{"formula": "cubic Laves phase Ir₂Lu", "xc": "PBEsol with spin–orbit coupling", "Drude plasma frequency [eV]": 2.3, "Fermi-surface rms of the electron group velocity [×10⁶ m/s]": 0.20, "logarithmic average phonon frequency ω_log [meV]": 12, "ħω̄_2 [meV]": 14, "electron-phonon coupling constant λ times mean square phonon energy [meV²]": 99, "phonon energy ħω where cumulative λ(ω) reaches λ/2 [meV]": 11}
{"formula": "Pt₅ScSi", "sg": "P4/mmm, no. 123", "xc": "DFT (r2SCAN)", "ħω_p,a [eV]": 4.8, "ωp (E ∥ c) [eV]": 3.8}
{"formula": "NiGe2", "sg": "Fm-3m", "xc": "DFT (r2SCAN)", "Drude plasma frequency [eV]": 6.5, "Fermi-surface rms of the electron group velocity [×10⁶ m/s]": 0.85, "total density of states at EF (spin up + spin down) [per eV per atom]": 0.34, "electron–phonon mass-enhancement parameter λ": 0.40, "electron-phonon coupling parameter for transport": 0.43, "energy below which phonons contribute 50% of the transport coupling constant λtr [meV]": 15}
{"formula": "Ti5Si3", "sg": "P63/mcm", "xc": "DFT (r2SCAN)", "Drude plasma frequency [eV]": 2.6, "Fermi-surface rms of the electron group velocity [×10⁶ m/s]": 0.29, "total density of states at EF (spin up + spin down) [per eV per atom]": 0.46, "electron–phonon mass-enhancement parameter λ": 0.26, "electron-phonon coupling parameter for transport": 0.27, "energy below which phonons contribute 50% of the transport coupling constant λtr [meV]": 23}
{"formula": "GaInAg₂Sr", "sg": "Imm2, no. 44", "xc": "DFT (r2SCAN)", "ħω_p,a [eV]": 4.8, "b-axis plasma energy [eV]": 5.3, "ωp (E ∥ c) [eV]": 5.4}
{"formula": "PbAl₅Ba₅", "sg": "P6̄m2, no. 187", "xc": "PBEsol with spin–orbit coupling", "Drude plasma frequency [eV]": 2.2, "Fermi-surface rms of the electron group velocity [×10⁶ m/s]": 0.37, "total density of states at EF (spin up + spin down) [per eV per atom]": 0.41, "electron–phonon mass-enhancement parameter λ": 0.40, "electron-phonon coupling parameter for transport": 0.41, "energy below which phonons contribute 50% of the transport coupling constant λtr [meV]": 9.9}
{"formula": "Au₄Mg₂Ca", "sg": "I4/mmm, no. 139", "xc": "PBEsol with spin–orbit coupling", "Drude plasma frequency [eV]": 5.1, "Fermi-surface rms of the electron group velocity [×10⁶ m/s]": 0.78, "total density of states at EF (spin up + spin down) [per eV per atom]": 0.31, "electron–phonon mass-enhancement parameter λ": 0.24, "electron-phonon coupling parameter for transport": 0.25, "energy below which phonons contribute 50% of the transport coupling constant λtr [meV]": 8.1}
{"formula": "SrAuSi3", "sg": "I4mm", "xc": "PBEsol with spin–orbit coupling", "ħω_p,a [eV]": 5.8, "ωp (E ∥ c) [eV]": 2.7}